First-principles data

With GW (G0W0@r2SCAN), we obtain for As4 Cd1 Ga2 Si1 (I4̄2m, #121) a calculated E_gap of 1.28 eV.
With r2SCAN meta-GGA, we obtain for the barium bismuth oxide Ba₃BiO₆ (R3̄, #148) a m(O) of 0.16 Bohr magnetons.
Calculations on the vanadium aluminum germanide V₁₂Al₃Ge (Pmmm, #47) with HSE06 hybrid DFT yield a near-Fermi-level density of states (DOS, window half-width ≈ 0.4 eV) of 0.772 states/eV per atom.
Calculations on the lithium zirconium ruthenium oxide Li₄ZrRuO₆ (C2, #5) with r2SCAN meta-GGA yield an energy above the hull (EAH) of 34 meV/atom, a cohesive energy Ec of 5.25 eV/atom and a theoretical density of 4.57 g cm⁻³.